Computed values

| Crystal | Symmetry | Functional | Isochoric heat capacity CV at T = 50 K [J/(mol K)] | Isochoric heat capacity CV at T = 100 K [J/(mol K)] | Isochoric heat capacity CV at T = 200 K [J/(mol K)] | Isochoric heat capacity CV at T = 298 K [J/(mol K)] | Isochoric heat capacity CV at T = 600 K [J/(mol K)] | Isochoric heat capacity CV at T = 1000 K [J/(mol K)] | experimental value |
|---|---|---|---|---|---|---|---|---|---|
| YO | R-3m | r2SCAN meta-GGA | 8.0 | 21.0 | 36.2 | 42.6 | 47.8 | 49.2 | - |
| TiBO3 | C2/c | r2SCAN+U | 4.5 | 23.0 | 57.0 | 77.0 | 105.5 | 116.5 | - |
| BiMgO2F | P4mm | r2SCAN+rVV10 | 21.5 | 46.0 | 81.5 | 100.0 | 117.5 | 122.0 | - |
| ordered Ba0.75Sr0.25MgF4 | Cm | r2SCAN meta-GGA | 27.0 | 65.4 | 111.0 | 129.0 | 144.0 | 147.6 | - |
| cubic LiI | - | r2SCAN+rVV10 | 22.8 | 37.2 | 45.8 | 48.0 | 49.4 | 49.8 | heat capacity 51.04 J/(mol K) (298 K) |
| V2Cr2C3 | C2/m | r2SCAN meta-GGA | 7.7 | 39.9 | 91.7 | 122.5 | 157.5 | 168.0 | - |
| Sr3YFeO6 | R-3c | r2SCAN+U | 40 | 111 | 196 | 232 | 263 | 270 | - |
| CsSbO(OH)4 | P-1 | r2SCAN meta-GGA | 42 | 76 | 128 | 162 | 211 | 234 | - |
| Sr3BiP | Pnma | r2SCAN+rVV10 | 62.5 | 96.5 | 115.5 | 120.5 | 123.5 | 124.5 | - |
| Rb2Al2Si3O10 | Fdd2 | r2SCAN meta-GGA | 70 | 129 | 218 | 279 | 367 | 401 | - |
| hexagonal Ta2N | P-31m | r2SCAN meta-GGA | 14.4 | 34.5 | 51.9 | 60.9 | 70.5 | 73.2 | Ta2N (P63/mmc): heat capacity 67.8 J/(mol K) (300 K, bulk material) |
| Co2InSnO6 | R3 | r2SCAN+U | 21 | 67 | 145 | 188 | 231 | 242 | - |
| Sr3Gd4O9 | R3 | r2SCAN meta-GGA | 83 | 187 | 298 | 344 | 384 | 394 | - |
| MgZr4N5 | I4/m | r2SCAN meta-GGA | 16 | 68 | 150 | 193 | 233 | 243 | - |
| Ag2HgSI2 | Cmc21 | r2SCAN+rVV10 | 90.6 | 120.6 | 139.2 | 144.6 | 148.2 | 149.4 | - |
| Rb2Si2S5 | C2/c | r2SCAN+rVV10 | 70.2 | 120.6 | 171.0 | 193.5 | 215.1 | 221.4 | - |
| Sr4(CN2)N2 | Pnma | r2SCAN meta-GGA | 52.2 | 111.6 | 162.9 | 183.6 | 206.1 | 216.0 | - |
| inverse spinel Mg2SnO4 | Imma | r2SCAN meta-GGA | 9.8 | 37.8 | 96.6 | 128.8 | 161.0 | 169.4 | - |
| spinel MnIn2O4 | - | r2SCAN+U | 21.7 | 58.1 | 114.1 | 140.7 | 164.5 | 170.8 | - |
| Li2GeF6 | P42/mnm | r2SCAN meta-GGA | 21.6 | 68.4 | 142.2 | 177.3 | 210.6 | 219.6 | - |
| Pr2O2(CN2) | P-3m1 | r2SCAN meta-GGA | 22.4 | 61.6 | 107.8 | 130.2 | 154.7 | 165.2 | - |
| Cs2V5O13 | I4mm | r2SCAN+U | 114 | 200 | 310 | 370 | 450 | 480 | - |
| double perovskite Y2CoMnO6 | - | r2SCAN+U | 21 | 71 | 152 | 194 | 233 | 243 | - |
| KLaSiSe4 | P21 | r2SCAN+rVV10 | 72.8 | 121.1 | 152.6 | 163.1 | 171.5 | 173.6 | - |
| ordered Ba0.25Sr2.75AlO4F | P422 | r2SCAN meta-GGA | 38.7 | 96.3 | 156.6 | 183.6 | 211.5 | 219.6 | - |
| ZrFe4P2 | P42/mnm | r2SCAN meta-GGA | 30.1 | 84.7 | 137.9 | 155.4 | 169.4 | 172.9 | - |
| RbCuC2 | P4/mmm | r2SCAN meta-GGA | 34.0 | 51.2 | 70.4 | 79.6 | 89.6 | 94.4 | - |
| SnP3 | R-3m | r2SCAN meta-GGA | 23.2 | 49.6 | 77.6 | 88.4 | 96.8 | 98.8 | - |
| CuNiGaF6 | P-31c | r2SCAN+U | 40.5 | 93.6 | 162.0 | 190.8 | 215.1 | 221.4 | - |
| 6H-Ba3HoRu2O9 | - | r2SCAN meta-GGA | 75 | 160 | 260 | 306 | 354 | 366 | - |
| half-Heusler VCoGe | - | r2SCAN meta-GGA | 7.8 | 31.5 | 57.9 | 66.6 | 72.6 | 74.1 | - |
| C12A7 electride (Ca6Al7O16) | - | r2SCAN meta-GGA | 52 | 200 | 409 | 522 | 655 | 696 | - |